PET-OMat-S (machine-learned potential) gives BeTe in F-43m (-2.25% uniaxial strain along [110], other dimensions held) a lowest optical phonon at the zone centre (negative if imaginary) of 466.2 cm⁻¹. r2SCAN with HSE06 band edges gives the V_{Hf} defect in Ba3Hf2O7 in I4/mmm a transition level above valence band (-3/-4) of 2.01 eV and a transition level below conduction band (-3/-4) of 3.18 eV. HSE06 predicts that C2H5N11O2 in P-1 has a calculated band gap of 3.30 eV. r2SCAN gives Zr2V3Fe in R-3m an interband ε2 (3 eV) of 17 and an interband ε2 (5 eV) of 9.6. r2SCAN gives BaTiOF4 in Pbcm (remark: without LO-TO splitting) a highest zone-center phonon of 858 cm⁻¹. r2SCAN predicts that Y6AgGe2S14 in P1 has an electrons per atom (filled shells, Ag 4d) of 9.6, a band centre from the valence band top (filled shells, Ag 4d) of -4.15 eV, an electrons per atom (filled shells, Y 4d) of 1.7, an electrons per atom (filled shells, Ge 4s) of 1.2, a band centre from the valence band top (filled shells, Ge 4s) of -10.35 eV and an electrons per atom (filled shells, Ge 4p) of 2.2. r2SCAN+rVV10 and r2SCAN gives In3AsP2 in Cc an electron Frohlich coupling of 0.092, an electron polaron binding of 3.5 meV, an electron polaron mass of 0.055 m_e, a hole Frohlich coupling of 0.264, a hole polaron binding of 10 meV and a hole polaron mass of 0.45 m_e. r2SCAN gives yttrium phosphate in P21/c a static dielectric constant of 11.7. Experimentally, YPO4 (xenotime, I41/amd) has a static permittivity of 8.1 (natural mineral). r2SCAN+rVV10 gives NaBiMgBr6 in P-31c a nearest neighbours (Mg–Br) of 2.68 Å, a nearest neighbours (Bi–Br) of 2.86 Å and a nearest neighbours (Na–Br) of 2.96 Å. r2SCAN and r2SCAN+rVV10 predicts that RbPb2Br5 in I4/mcm has a static dielectric constant of 29.3. r2SCAN predicts that Ni2RhSn in C2/m has an electrons per atom (filled shells, Sn 5p) of 2.9 and a band centre from the Fermi level (filled shells, Sn 5p) of -4.40 eV. r2SCAN+rVV10 gives Y4IrTe2Se in P2/m a plasma frequency of 2.12 eV, a rms Fermi velocity of 2.96 ×10⁵ m/s, a resistivity times mean free path of 34.9 ×10⁻¹⁶ Ω m², a lowest plasma frequency of 1.29 eV, a highest plasma frequency of 2.50 eV and a resistivity times mean free path along best axis of 25.4 ×10⁻¹⁶ Ω m².